Calculated properties

Ca3ZnPu2N6 [C2/m] | r2SCAN | magnetic moment: 0.00 μB/atom
Y2Pt4Ga5 [Fmmm] | r2SCAN | unscreened Drude plasma energy: 3.45 eV | lowest principal unscreened plasma frequency: 2.96 eV | lowest plasmon excitation energy: 14.63 eV | α_s (opaque sample): 43 % | visible light transmittance of a 10 nm film: 28 % | spectral width of the indefinite-permittivity range: 0.00 eV